Task: estimate the r²SCAN result for ZrPt7Ge2 [I4/mmm].
Answer: energy above hull 0.0 meV/atom, cohesive energy 6.05 eV/atom, states at Fermi level 0.25 per eV per atom, unenhanced Sommerfeld coefficient 5.9 mJ/(mol K²), density 16.17 g/cm³ and formation energy with spin-orbit coupling -0.686 eV/atom

Q: What does r²SCAN give for SrPdAs₂ [Cmcm, #63]?
A: The energy above hull is 7 meV/atom, the cohesive energy is 3.78 eV/atom, the states at Fermi level is 0.31 per eV per atom, the unenhanced Sommerfeld coefficient is 2.92 mJ/(mol K²) and the density is 6.45 g/cm³.

Q: What does r²SCAN give for CoRhIrPt [P4mm, #99]?
A: The energy above hull is 51 meV/atom, the cohesive energy is 5.77 eV/atom, the states at Fermi level is 1.03 per eV per atom, the unenhanced Sommerfeld coefficient is 9.68 mJ/(mol K²), the density is 16.75 g/cm³ and the formation energy with spin-orbit coupling is -0.034 eV/atom.

Task: estimate the r²SCAN result for Sc₄RuGa₃ [Pmm2, #25].
Answer: energy above hull 79 meV/atom, cohesive energy 4.48 eV/atom, states at Fermi level 0.66 per eV per atom, unenhanced Sommerfeld coefficient 12.56 mJ/(mol K²) and density 5.36 g/cm³

Task: estimate the r²SCAN result for LaNi₃Rh₂ [Cmmm, #65].
Answer: energy above hull 36 meV/atom, cohesive energy 5.12 eV/atom, states at Fermi level 1.00 per eV per atom, unenhanced Sommerfeld coefficient 14.16 mJ/(mol K²) and density 9.45 g/cm³

Q: What does r²SCAN give for Y2CoZn16 [R3m]?
A: The energy above hull is 26 meV/atom, the cohesive energy is 2.17 eV/atom, the states at Fermi level is 0.33 per eV per atom, the unenhanced Sommerfeld coefficient is 14.8 mJ/(mol K²) and the density is 7.32 g/cm³.

Q: What does r²SCAN give for Ru₂TaIn [P4/mmm, #123]?
A: The energy above hull is 93 meV/atom, the cohesive energy is 6.08 eV/atom, the states at Fermi level is 0.09 per eV per atom, the unenhanced Sommerfeld coefficient is 0.84 mJ/(mol K²), the density is 13.02 g/cm³ and the formation energy with spin-orbit coupling is -0.344 eV/atom.

Q: What does r²SCAN give for Ni₃AuP₈ [R3̄, #148]?
A: The energy above hull is 52 meV/atom, the cohesive energy is 4.02 eV/atom, the states at Fermi level is 0.30 per eV per atom, the unenhanced Sommerfeld coefficient is 8.4 mJ/(mol K²), the density is 5.99 g/cm³ and the formation energy with spin-orbit coupling is -0.321 eV/atom.

Task: estimate the r²SCAN result for Fe₂Ni₉Zn [P4/mmm, #123].
Answer: energy above hull 0.0 meV/atom, cohesive energy 4.52 eV/atom, states at Fermi level 0.46 per eV per atom, unenhanced Sommerfeld coefficient 13.1 mJ/(mol K²) and density 8.97 g/cm³

Q: What does r2SCAN+rVV10 give for HgSnSe [Cmcm, #63]?
A: The energy above hull is 67 meV/atom, the cohesive energy is 2.56 eV/atom, the states at Fermi level is 0.06 per eV per atom, the unenhanced Sommerfeld coefficient is 0.39 mJ/(mol K²), the density is 8.09 g/cm³ and the formation energy with spin-orbit coupling is -0.231 eV/atom.

Task: estimate the r²SCAN result for Ca₂MgIn₂ [P4/mbm, #127].
Answer: energy above hull 66 meV/atom, cohesive energy 2.55 eV/atom, states at Fermi level 0.55 per eV per atom, unenhanced Sommerfeld coefficient 6.45 mJ/(mol K²) and density 3.79 g/cm³

Task: estimate the r²SCAN result for Ni₃Al₅ [C2/c, #15].
Answer: energy above hull 114 meV/atom, cohesive energy 4.48 eV/atom, states at Fermi level 0.22 per eV per atom, unenhanced Sommerfeld coefficient 4.16 mJ/(mol K²) and density 5.00 g/cm³

Task: estimate the r²SCAN result for MgNi₂Sn₂ [Pmmn, #59].
Answer: energy above hull 6 meV/atom, cohesive energy 3.75 eV/atom, states at Fermi level 0.38 per eV per atom, unenhanced Sommerfeld coefficient 4.45 mJ/(mol K²), density 7.32 g/cm³ and formation energy with spin-orbit coupling -0.240 eV/atom

Q: What does r2SCAN+rVV10 give for Ba₈Rh₂N [C2/m, #12]?
A: The energy above hull is 57 meV/atom, the cohesive energy is 3.37 eV/atom, the states at Fermi level is 0.62 per eV per atom, the unenhanced Sommerfeld coefficient is 15.9 mJ/(mol K²) and the density is 4.81 g/cm³.

Task: estimate the r²SCAN result for Sc₂Zr₃Sb₃ [P6₃/mcm, #193].
Answer: energy above hull 77 meV/atom, cohesive energy 4.90 eV/atom, states at Fermi level 0.81 per eV per atom, unenhanced Sommerfeld coefficient 15.28 mJ/(mol K²), density 6.78 g/cm³ and formation energy with spin-orbit coupling -0.806 eV/atom

Task: estimate the r²SCAN result for Ca₃Ga₃Sn₂O₁₂ [Ia3̄d, #230].
Answer: energy above hull 16 meV/atom, cohesive energy 5.13 eV/atom, states at Fermi level 0.55 per eV per atom, unenhanced Sommerfeld coefficient 26.2 mJ/(mol K²), density 5.05 g/cm³ and formation energy with spin-orbit coupling -2.362 eV/atom

Q: What does r²SCAN give for ZrNiIr [P63/mmc]?
A: The energy above hull is 0.0 meV/atom, the cohesive energy is 6.53 eV/atom, the states at Fermi level is 0.53 per eV per atom, the unenhanced Sommerfeld coefficient is 3.75 mJ/(mol K²), the density is 12.66 g/cm³ and the formation energy with spin-orbit coupling is -0.704 eV/atom.

Q: What does r²SCAN give for Sr4RhGa3 [Pmm2]?
A: The energy above hull is 43 meV/atom, the cohesive energy is 3.12 eV/atom, the states at Fermi level is 0.62 per eV per atom, the unenhanced Sommerfeld coefficient is 11.68 mJ/(mol K²) and the density is 4.61 g/cm³.

Q: What does r²SCAN give for HfZrZn [I4mm]?
A: The energy above hull is 17 meV/atom, the cohesive energy is 4.71 eV/atom, the states at Fermi level is 0.72 per eV per atom, the unenhanced Sommerfeld coefficient is 5.10 mJ/(mol K²), the density is 9.29 g/cm³ and the formation energy with spin-orbit coupling is -0.200 eV/atom.

Q: What does r2SCAN+rVV10 give for Tl₂BiSbS₄ [Imma, #74]?
A: The energy above hull is 45 meV/atom, the cohesive energy is 3.21 eV/atom, the states at Fermi level is 0.008 per eV per atom, the unenhanced Sommerfeld coefficient is 0.152 mJ/(mol K²), the density is 6.97 g/cm³ and the formation energy with spin-orbit coupling is -0.341 eV/atom.

Task: estimate the r²SCAN result for SrRhPdGe2 [I-4m2].
Answer: energy above hull 43 meV/atom, cohesive energy 4.57 eV/atom, states at Fermi level 0.61 per eV per atom, unenhanced Sommerfeld coefficient 7.20 mJ/(mol K²) and density 7.56 g/cm³

Task: estimate the r²SCAN result for Y3Sc4Ir4 [Immm].
Answer: energy above hull 77 meV/atom, cohesive energy 6.00 eV/atom, states at Fermi level 0.56 per eV per atom, unenhanced Sommerfeld coefficient 14.6 mJ/(mol K²), density 8.58 g/cm³ and formation energy with spin-orbit coupling -0.806 eV/atom

Q: What does r²SCAN give for HfNbMoIr [F4̄3m, #216]?
A: The energy above hull is 42 meV/atom, the cohesive energy is 6.94 eV/atom, the states at Fermi level is 0.26 per eV per atom, the unenhanced Sommerfeld coefficient is 2.44 mJ/(mol K²), the density is 13.78 g/cm³ and the formation energy with spin-orbit coupling is -0.561 eV/atom.

Task: estimate the r²SCAN result for Au₅Sn [Cmmm, #65].
Answer: energy above hull 60 meV/atom, cohesive energy 3.38 eV/atom, states at Fermi level 0.29 per eV per atom, unenhanced Sommerfeld coefficient 4.08 mJ/(mol K²), density 16.55 g/cm³ and formation energy with spin-orbit coupling 0.024 eV/atom
Experimentally, Au5Sn (ζ', hcp, R32) has a density of 17.08 g/cm³. Experimentally, Au5Sn (ζ′, hcp, R32) has a formation enthalpy of -34.8 kJ/mol, or -0.0601 eV/atom.

Q: What does r²SCAN give for LaAu11Zn [C2/m]?
A: The energy above hull is 16 meV/atom, the cohesive energy is 3.60 eV/atom, the states at Fermi level is 0.27 per eV per atom, the unenhanced Sommerfeld coefficient is 8.5 mJ/(mol K²), the density is 15.99 g/cm³ and the formation energy with spin-orbit coupling is -0.293 eV/atom.

Q: What does r²SCAN give for Ca₂AgN [R3m, #160]?
A: The energy above hull is 53 meV/atom, the cohesive energy is 3.61 eV/atom, the states at Fermi level is 0.09 per eV per atom, the unenhanced Sommerfeld coefficient is 0.84 mJ/(mol K²) and the density is 4.09 g/cm³.

Task: estimate the r²SCAN result for Sc₂Pd₂Ga [Immm, #71].
Answer: energy above hull 55 meV/atom, cohesive energy 4.66 eV/atom, states at Fermi level 0.58 per eV per atom, unenhanced Sommerfeld coefficient 6.85 mJ/(mol K²) and density 6.84 g/cm³

Q: What does r²SCAN give for Ba₂Sr₅Mg [Pbam, #55]?
A: The energy above hull is 25 meV/atom, the cohesive energy is 1.85 eV/atom, the states at Fermi level is 1.00 per eV per atom, the unenhanced Sommerfeld coefficient is 18.88 mJ/(mol K²) and the density is 2.81 g/cm³.

Task: estimate the r²SCAN result for La₃Rh₈Sn [R3m, #160].
Answer: energy above hull 71 meV/atom, cohesive energy 5.46 eV/atom, states at Fermi level 0.71 per eV per atom, unenhanced Sommerfeld coefficient 20.2 mJ/(mol K²), density 10.26 g/cm³ and formation energy with spin-orbit coupling -0.577 eV/atom

Task: estimate the r²SCAN result for NiCu₅Zn₂ [Pbam, #55].
Answer: energy above hull 9 meV/atom, cohesive energy 3.48 eV/atom, states at Fermi level 0.37 per eV per atom, unenhanced Sommerfeld coefficient 6.96 mJ/(mol K²) and density 8.99 g/cm³

Task: estimate the r²SCAN result for PuZn₂P₂ [P3̄m1, #164].
Answer: energy above hull 0.0 meV/atom, cohesive energy 3.37 eV/atom, states at Fermi level 0.19 per eV per atom, unenhanced Sommerfeld coefficient 2.25 mJ/(mol K²), density 7.71 g/cm³ and formation energy with spin-orbit coupling -0.762 eV/atom

Q: What does r²SCAN give for HoAu₃Al₇ [R3̄c, #167] (remark: 4f levels left out)?
A: The energy above hull is 0.0 meV/atom, the states at Fermi level is 0.18 per eV per atom, the unenhanced Sommerfeld coefficient is 4.6 mJ/(mol K²), the density is 8.03 g/cm³ and the formation energy with spin-orbit coupling is -0.562 eV/atom.